First-principles data

CsKZrF6 (cesium potassium zirconium fluoride) (P312, #149), under biaxial strain of -1.5% in the (10-10) plane by HSE06+BSE => lowest direct exciton binding energy 3.830 eV, energy of the lowest optically active exciton 6.072 eV, BSE refractive index at 589 nm 1.497
2H-YCuO2 (P63/mmc), at 10 GPa by HSE06+BSE => lowest direct exciton binding energy 0.760 eV, BSE refractive index at 589 nm 2.401
beta-krypton difluoride, under 8 GPa by HSE06+BSE => lowest direct exciton binding energy 3.474 eV, energy of the lowest optically active exciton 2.876 eV
CsInW2O8 (cesium indium tungsten oxide) (P-3m1, #164), under biaxial strain of -3% in the (10-10) plane by HSE06+BSE => lowest direct exciton binding energy 2.197 eV, energy of the lowest optically active exciton 4.621 eV, BSE refractive index at 589 nm 1.786
Na3CrH6 (sodium chromium hydride) (C2/m, #12), (001) in-plane biaxial strain of -1.5%, no out-of-plane cell relaxation by HSE06+BSE => lowest direct exciton binding energy 2.681 eV, energy of the lowest optically active exciton 3.825 eV, strong-absorption edge at α = 10 × 10⁴ cm⁻¹ 3.695 eV
zircon-type lutetium orthovanadate (I41/amd, #141) by HSE06+BSE (remark: doubtful) => lowest direct exciton binding energy 1.077 eV, BSE refractive index at 589 nm 2.173
perovskite potassium zinc fluoride, under 10 GPa by HSE06+BSE => lowest direct exciton binding energy 1.588 eV, energy of the lowest optically active exciton 7.789 eV, BSE refractive index at 589 nm 1.562; vs experiment: KZnF3 (Pm-3m) at ambient pressure: refractive index 1.53 (at 589 nm)
CdNaAsO4 (I-4, #82) by HSE06+BSE => lowest direct exciton binding energy 0.929 eV, energy of the lowest optically active exciton 3.547 eV, BSE refractive index at 589 nm 1.792
C4H5BrN2O (P-1, #2) by HSE06+BSE => lowest direct exciton binding energy 1.605 eV, energy of the lowest optically active exciton 3.869 eV, BSE refractive index at 589 nm 1.847
AgH2OCl (Pmma, #51), under biaxial strain of +2% in the (001) plane by HSE06+BSE => lowest direct exciton binding energy 0.573 eV
C9H7N5 (P-1, #2) by G0W0+BSE => lowest direct exciton binding energy 2.118 eV, energy of the lowest optically active exciton 4.718 eV, BSE refractive index at 589 nm 1.738
SrMgZn2F8 (strontium magnesium zinc fluoride) (Cmmm, #65), under biaxial strain of +2.4% in the (001) plane by HSE06+BSE => lowest direct exciton binding energy 2.012 eV, BSE refractive index at 589 nm 1.532